Computed values

Crystal  Symmetry  System  Functional  Result
LaScPd  P4/nmm  -  r²SCAN  reflectance (λ = 450 nm) 43 %; reflectance (λ = 550 nm) 61 %; reflectance (λ = 633 nm) 60 %; reflectance (λ = 650 nm) 59 %
CsCl-type HfOs  -  -  r²SCAN  imaginary part of the dielectric constant due to interband transitions at 3 eV 26; imaginary part of the dielectric constant due to interband transitions at 5 eV 14
Cr<sub>4</sub>MgMnSe<sub>8</sub>  F-43m  -  r²SCAN  average spin moment m<sub>s</sub> per Mn site including the moments it induces 5 Bohr magnetons; average spin moment m<sub>s</sub> per Cr site including the moments it induces 3 Bohr magnetons
B<sub>2</sub>FeRu<sub>5</sub>Zr<sub>2</sub>  P4/mbm  -  r²SCAN  partial DOS of Zr 4d states at E<sub>F</sub> per eV and Zr atom 0.24; partial DOS of Fe 3d states at E<sub>F</sub> per eV and Fe atom 0.30; partial DOS of Ru 4d states at E<sub>F</sub> per eV and Ru atom 0.58; partial DOS of B 2p states at E<sub>F</sub> per eV and B atom 0.085
SrCu2SeS  Cmcm  -  r²SCAN  minimum copper–sulfur bond distance d<sub>min</sub> 2.32 Å; minimum copper–selenium bond distance d<sub>min</sub> 2.59 Å; minimum strontium–sulfur bond distance d<sub>min</sub> 2.90 Å
Ag<sub>2</sub>CdSSe<sub>3</sub>Si  Cm  -  PET-OMat-S (machine-learned potential)  lowest zone-centre optic mode frequency (negative when imaginary) 30.57 cm-1
BiAsSe  Pnma  -  r²SCAN+rVV10  cell volume per atom 26.4 Å³/atom
CsFe2Se3  Cmcm  at 300 K  r²SCAN+rVV10  third- to second-order force ratio F<sub>3</sub>/F<sub>2</sub> in percent at classical thermal displacements 21; Γ<sub>4ph</sub> as a percentage of Γ<sub>total</sub> for heat-carrying phonons 16; percentage of lattice thermal conductivity from wave-like tunnelling 6